* triclinic niobium trisulfide: a photovoltaic cell's simulation (drift-diffusion, with HSE06's gap and AMSET on r2SCAN's bands) laser power converter efficiency at a wavelength of 520 nm 17.2 %, fill factor (FF) under a 520 nm laser 75 %, Jsc/Pin (520 nm laser) 402 mA/W, PV cell open circuit voltage under laser light (λ = 520 nm) 0.57 V